Simulation summary

Calculations on Co3GeSi2 (P6/mmm) with r²SCAN (remark: has imaginary modes; without LO-TO splitting) yield a highest phonon wavenumber at q = 0 (without LO–TO splitting) of 443 1/cm.

Calculations on Ge2 Pd1 S4 Se1 Te1 (#1) (keeping the PdPt2TeS4Se lattice) with rVV10 (remark: without LO-TO splitting) yield a highest phonon wavenumber at q = 0 (without LO–TO splitting) of 279 1/cm.

With SevenNet-l3i5 (machine-learned potential), we obtain for InGa3AlAs5 (R3m) (remark: without LO-TO splitting) a highest phonon wavenumber at q = 0 (without LO–TO splitting) of 336 1/cm.

With MACE-MPA-0 (machine-learned potential), we obtain for As1 Sc5 Te4 (#71) (remark: without LO-TO splitting) a highest phonon wavenumber at q = 0 (without LO–TO splitting) of 231 1/cm.